Crystal; Space group; Functional; Result
La₂BiSb; P4/mmm; LDA; "cell volume V 134.9 Å³; number of formula units Z 1"
Na₂ThAs₂; P3̄m1; TPSS; volume of the conventional unit cell (5 atoms) 133.5 Å³
LaCe3Pt16In4; P-43m; PBEsol; unit cell volume (Z = 1) 436.0 Å³
Lu₂Ir₂Al; Immm; r²SCAN+rVV10; unit cell volume (10 atoms) 189.5 Å³
TlAg₂Te₂; I4/mmm; r²SCAN; "unit cell volume (10 atoms) 282.9 Å³; volume per atom 28.29 Å³"
SnCu₅O₆; P3m1; MACE-MPA-0 (machine-learned potential); "unit cell volume (Z = 1) 157.6 Å³; volume per atom 13.13 Å³"
RbK₃Na₂I₆; C2/m; r²SCAN+rVV10; "unit cell volume (24 atoms) 973.0 Å³; volume per atom 40.54 Å³"
Sc₃Au₂Al₂Zn₂; Cm; SevenNet-0 (machine-learned potential); "cell volume 330.1 Å³; number of formula units Z 2"